r2SCAN predicts that the (110) surface of cubic perovskite AgMgF3 [Pm-3m] (remark: may be polar) has a surface formation energy of 1.8 J/m2.

the Bethe-Salpeter equation (on r2SCAN's bands) predicts that NaPS3 [Pm] has a first bright exciton energy above S1 of 242 meV and an E(first non-dark singlet) − E(S1) of 0.000 meV.